Computed values

Q: What does hybrid DFT (HSE06) give for a (001) slab of C30H28Co2N6O10 (space group P-1, No. 2) (outermost layer N, subsurface 2 H, from the bulk band edges)?
A: The surface electron affinity (EA) is 3.02 eV.

Q: What does DFT (r2SCAN) give for a (10-2) slab of AgZnPO4 (silver zinc phosphate) (space group P21/c, No. 14) (outermost layer O, subsurface ZnO, from the bulk band edges)?
A: The surface electron affinity (EA) is 4.39 eV.

Q: What does HISS give for a thin (001)-oriented layer of F8Ni2Pt (around 8 Å in thickness, indices relative to the ordered structure's axes) (remark: not the ground state)?
A: The electron affinity (EA) is 5.02 eV.

Q: What does r2SCAN+rVV10 give for a (110) slab of BiF5 (bismuth(V) fluoride) (space group I4/m, No. 87) (outermost layer F, subsurface F and BiF, from the bulk band edges)?
A: The surface electron affinity (EA) is 8.33 eV.

Q: What does r2SCAN+U give for a (100) slab of NiO (nickel monoxide) (space group Fm-3m, No. 225) (outermost layer NiO, subsurface NiO, from the bulk band edges)?
A: The surface electron affinity (EA) is 1.85 eV.
In experiments on NiO (Fm-3m), the surface electron affinity is 1.8 eV (given as conduction band level).

Q: What does hybrid DFT (HSE06) give for the (100) surface of Ba4Ga4SnSe12 (space group P-421c) (ending in Se over Ga and BaSe, from the bulk band edges)?
A: The surface electron affinity (EA) is 3.24 eV.

Q: What does hybrid DFT (HSE06) give for a (101) slab of F2Fe2OSe2Sr2 (space group I4/mmm, No. 139) (outermost layer a half layer of Fe, subsurface Se, from the bulk band edges)?
A: The surface electron affinity (EA) is 2.49 eV.

Task: estimate the DFT (PBEsol) result for a (001) slab of LaSbO4 (lanthanum orthoantimonate) (space group C2/c, No. 15) (8.2 Å thick film).
Answer: surface electron affinity (EA) 3.73 eV

Q: What does TM give for a thin (001)-oriented layer of NbO4Rh (thickness t ≈ 13 Å (ordered-cell indices), Se substitution at the outermost O sites)?
A: The electron affinity (EA) is 5.07 eV.

Task: estimate the TASK result for a 2D slab of GeSbTe (space group Pnna, No. 52) (layer number N = 1).
Answer: surface electron affinity (EA) 3.26 eV

Q: What does DFT (r2SCAN) give for a (001) slab of O8Sr3Ta2 (space group C2/c, No. 15) (outermost layer a half layer of Sr, subsurface O, O, Ta, O, O, Sr, O, O, Ta, O, O, 2 Sr and O, from the bulk band edges)?
A: The surface electron affinity (EA) is 1.67 eV.

Task: estimate the DFT (r2SCAN) result for the (001) surface of Ti2Pt2GaSb (space group I-42d) (ending in half a plane of Pt over Ti2GaSb, from the bulk band edges).
Answer: surface electron affinity (EA) 3.81 eV